## triclinic Ag₂₃Au(BO₄)(AsO₄)₇ in P1
DFT (r2SCAN) results
unit-cell volume (64 atoms): 903.7 Å³

## monoclinic Hf₂Ta₂O₉ in P2/c
DFT (r2SCAN) results
unit-cell volume (Z = 4): 532.5 Å³

## PdBeSi in P-62m
DFT (r2SCAN) results
unit-cell volume (9 atoms): 114.2 Å³

## Co3Sn2S2 in R-3m
DFT (PBEsol) results
unit-cell volume (hexagonal axes, Z = 3): 314.6 Å³

## vacancy-ordered double perovskite Rb2SnBr6 in Fm-3m
DFT (r2SCAN) results
unit-cell volume (Z = 4): 1246 Å³

## cubic Cd₃ZnS₄ in P4̄3m
DFT (PBEsol) results
unit-cell volume: 186.3 Å³
number of formula units Z: 1
volume per atom: 23.29 Å³

## Si3O4F4 in I4/mcm
DFT (r2SCAN) results
unit-cell volume: 714.1 Å³
number of atoms in the cell: 44

## tetragonal Zr₂Ir₂BiSb in P4̄m2
hybrid DFT (HSE06) results
unit-cell volume (6 atoms): 128.4 Å³

## tetragonal ZrTiGe in I4/mmm
vdW-DF2 results
unit-cell volume: 230.8 Å³
number of atoms in the cell: 12
volume per atom: 19.23 Å³

## Sc2Ni3In5 in Cmc21
DFT (r2SCAN) results
unit-cell volume: 740.0 Å³
number of atoms in the cell: 40
volume per atom: 18.50 Å³

## trigonal MnSe in P3̄m1
DFT (r2SCAN) results
unit-cell volume: 101.5 Å³
number of formula units Z: 2
volume per atom: 25.38 Å³

## In3Te2 in R-3m
DFT (r2SCAN) results
unit-cell volume (hexagonal axes, 15 atoms): 464.7 Å³

## tetragonal Nb₅Se₂ in I4/mmm
optPBE-vdW results
unit-cell volume: 273.9 Å³
number of formula units Z: 2

## TaWMo2 in C2/m
hybrid DFT (HSE06) results
unit-cell volume (Z = 2): 128.5 Å³
volume per atom: 16.06 Å³

## NaCuMgSnSe4 in I-4
PET-MAD-S 1.6 (machine-learned potential) results
unit-cell volume (Z = 2): 427.3 Å³

## GaBP2 in P-4m2
DFT (PBEsol) results
unit-cell volume (4 atoms): 61.86 Å³

## cubic ordered AlSb₀.₂₅As₀.₇₅ in P4̄3m
PET-MAD-S 1.6 (machine-learned potential) results
unit-cell volume: 196.1 Å³
number of atoms in the cell: 8

## SiGe in P-6m2
Tersoff (force field) results
unit-cell volume: 170.2 Å³
number of formula units Z: 4

## cubic Rb₂MoO₄ in Fd3̄m
DFT (PBE) results
unit-cell volume: 1143 Å³
number of formula units Z: 8
volume per atom: 20.40 Å³

## AgPb2Br5 in C2/c
DFT (r2SCAN) results
unit-cell volume: 953.1 Å³
number of atoms in the cell: 32

## tetragonal Ta₅Os₂Ir₄Ge₅ in I4̄
DFT (PBE) results
unit-cell volume (Z = 2): 560.0 Å³
volume per atom: 17.50 Å³

## orthorhombic CsNiWCl₆ in Pmma
r²SCAN+U+rVV10 results
unit-cell volume (Z = 2): 520.7 Å³

## tetragonal Fe₂CuAl₃ in P4/mmm
DFT (r2SCAN) results
unit-cell volume: 74.10 Å³
number of formula units Z: 1

## orthorhombic Sr(OH)₂·2H₂O in Fmm2
r²SCAN+rVV10 results
unit-cell volume: 434.3 Å³
number of atoms in the cell: 44

## ScIr2Ga4 in R-3m
HSE12s results
unit-cell volume (hexagonal axes, Z = 3): 335.3 Å³

## blue gold (AuIn₂)
MS2 results
unit-cell volume: 276.9 Å³
number of atoms in the cell: 12

## monoclinic CuFe₂O₂(PO₄)₂ in P2₁/c
r²SCAN+U results
unit-cell volume (30 atoms): 338.1 Å³

## tetragonal Fe₂Pt in I4₁/amd
DFT (r2SCAN) results
unit-cell volume: 321.1 Å³
number of atoms in the cell: 24
volume per atom: 13.38 Å³

## InGaN2 in Pna21
DFT (r2SCAN) results
unit-cell volume: 213.0 Å³
number of formula units Z: 4

## tetragonal Ti₃Pd₅ in P4/mmm
r²SCAN+SOC results
unit-cell volume: 122.8 Å³
number of atoms in the cell: 8

## cubic ordered Sn₀.₅Ge₀.₅ in F4̄3m
DFT (PBEsol) results
unit-cell volume (8 atoms): 228.8 Å³

## orthorhombic ordered Hf₀.₅Zr₀.₅Se₅ in Amm2
DFT-LDA results
unit-cell volume (24 atoms): 590.9 Å³